PET-OMat-S (machine-learned potential) gives 4H-SiC a unit cell volume of 83.93 Å³ and a number of formula units Z of 4. DFT-HSE06 gives Ag1 Bi1 O8 W2 [C2/m, #12] a conventional cell volume of 658.1 Å³ and a number of formula units Z of 4. DFT-PBEsol gives Sr2As [I4/mmm] a unit cell volume (12 atoms) of 378.6 Å³. HSE06+D3 gives Cl1 H3 Pb1 [Cmc21, #36] a volume of the conventional unit cell of 380.9 Å³ and a number of formula units Z of 4. DFT-r2SCAN gives FrGe2F5 [I4/mmm] a cell volume of 275.2 Å³, a number of atoms in the cell of 16 and a volume per atom of 17.20 Å³. DFT-r2SCAN predicts that Cd1 Li2 O4 Si1 [Pmn21, #31] has a unit cell volume of 174.7 Å³, a number of atoms in the cell of 16 and a volume per atom of 10.92 Å³. r²SCANh predicts that Li7Ti12NbO30 [R3] has a unit cell volume (hexagonal axes) of 1550 Å³ and a number of atoms in the cell of 150. DFT-r2SCAN predicts that SnSi2Ge3 [P3m1] has a unit cell volume of 141.8 Å³ and a number of formula units Z of 1. SevenNet-l3i5+D3(BJ) (machine-learned potential) predicts that ordered Mg0.5Hg0.5Br2 [P-4m2, #115] has a unit-cell volume of 195.7 Å³ and a number of atoms in the cell of 6. DFT-r2SCAN predicts that Cu4 Ge2 Hf3 [P-62m, #189] has a unit cell volume of 138.5 Å³, a number of atoms in the cell of 9 and a volume per atom of 15.39 Å³. DFT-PBEsol gives ordered Ga0.5Al0.25In0.25P0.75As0.25 [Cm, #8] a cell volume V of 352.7 Å³, a number of atoms in the cell of 16 and a volume per atom of 22.04 Å³. DFT-r2SCAN gives Ni9 Sb2 Ta1 [Pmmn, #59] a unit cell volume of 296.2 Å³ and a number of atoms in the cell of 24. DFT-PBE gives In1 Nb1 O4 [Pban, #50] a unit cell volume of 142.2 Å³ and a number of atoms in the cell of 12. DFT-HSE06 predicts that tetragonal KO2 [I4/mmm, #139] has a volume of the unit cell of 106.6 Å³ and a number of formula units Z of 2. DFT-PBEsol predicts that Ga8 Sn1 [I4/mmm, #139] has a volume of the unit cell (18 atoms) of 339.3 Å³. SevenNet-0 (machine-learned potential) predicts that KNiCl3 [C2/m] (remark: doubtful: it relaxed to a cell whose proportions differ from the given one's by over 8%) has a cell volume of 579.9 Å³, a number of atoms in the cell of 20 and a volume per atom of 29.00 Å³.